First-principles data

When CoNiPt in No. 107 is calculated with r²SCAN, the magnitude of the Co spin magnetic moment with spin-orbit coupling is 2.11 μB, the magnitude of the Ni spin magnetic moment with spin-orbit coupling is 0.86 μB, the magnitude of the Pt spin magnetic moment with spin-orbit coupling is 0.29 μB and the net spin magnetic moment including spin–orbit interaction is 3.06 μB per formula unit.
When amorphous Ti48Ta25Nb7Te20 oxide is calculated with r²SCAN+rVV10 (remark: a learned potential made the glass; this method failed its lab check; its conductivities tend to be low), the thermal conductivity (Allen-Feldman, 600 K) is 0.927 W/mK.
We ran HSE on SnHgS₂ in No. 166 (remark: doubtful: it relaxed to a cell whose proportions differ from the given one's by over 8%) and found that its minimum optical phonon frequency ω_min at the Γ point (imaginary modes negative) is 11.91 cm-1.
We ran Boltzmann equation in r²SCAN on BeSiAsP in No. 9 and found that its off-diagonal share of the lattice thermal conductivity at 300 K from r2SCAN Boltzmann transport is 0.09 %, its ratio of maximum to minimum directional lattice thermal conductivity at 300 K from the Boltzmann transport equation with the r2SCAN functional is 1.09, its 300 K lattice thermal conductivity (LTC) in the lowest-κ direction from r2SCAN Boltzmann transport calculations is 73.33 W/mK, its average phonon linewidth-to-frequency ratio at 300 K from the Boltzmann transport equation with r2SCAN is 0.26 % and its BTE-calculated mean phonon thermal conductivity κ_ph at 300 K using the r²SCAN functional is 76.13 W/mK.
We ran r²SCAN and r²SCAN+rVV10 on AgAlP₂S₆ in No. 5 (remark: signs depend on the cell's orientation) and found that its electro-optical coefficient r61 is 1.72 pm/V, its electro-optical coefficient r12 is 1.71 pm/V, its electro-optical coefficient r22 is -1.53 pm/V, its electro-optical coefficient r32 is 0.61 pm/V, its electro-optical coefficient r43 is 0.17 pm/V and its electro-optical coefficient r52 is 0.04 pm/V.
We ran GGA-PBEsol on NiPtZn₆ in No. 123 (1/1 superlattice) and found that its calculated energy gap is 0.00 eV.
We ran r²SCAN on CoRuRh₆ in No. 123 and found that its mean net atomic charge of Co from Bader analysis is 0.48 e, its mean net atomic charge of Ru from Bader analysis is 0.24 e and its mean net atomic charge of Rh from Bader analysis is -0.12 e.
When the BaSrTi₂O₆ (112̄6) surface in No. 160 is calculated with r²SCAN, the specific surface energy is 1.39 J/m².
When InV₃O₉ in No. 15 is calculated with r²SCAN, the energy above the ground-state hull is 2 meV per atom, the cohesive energy is 5.61 eV per atom and the density is 3.14 g/cm3.
When Hf₃Ti₂In₃ in No. 71 is calculated with GGA-PBEsol, the compression modulus is 113 GPa.
We ran HLE17 on NbW in No. 35 and found that its mean density of states in a window of roughly ±0.2 eV centred on E_F is 0.649 states/eV per atom.
When Ba₂LaTaO₆ in No. 14 (+4.5% [001]/[010] shear strain) is calculated with r²SCAN, the conduction-band effective mass is 0.83 mₑ.